Calculated properties

Task: estimate the r2SCAN with HSE06 band edges result for a crystalline MoAlN$_{2}$ electrode on amorphous ZrO$_{2}$ (remark: a learned potential made the glass; doubtful).
Answer: hole barrier 4.257 eV

Task: estimate the r2SCAN with hybrid band edges result for 1L-MoSe$_{2}$ with an amorphous TiO$_{2}$ overlayer (remark: a learned potential made the glass; this method failed its lab check).
Answer: hole barrier 2.886 eV

Task: estimate the r2SCAN with hybrid band edges result for GaN with an amorphous Si$_{0.8}$Al$_{0.2}$O$_{1.9}$ overlayer (remark: a learned potential made the glass).
Answer: hole barrier 2.135 eV

Task: estimate the r2SCAN with HSE06 band edges result for a Ba$_{3}$Sr electrode on amorphous HfO$_{2}$ (remark: a learned potential made the glass; doubtful).
Answer: hole barrier 4.54 eV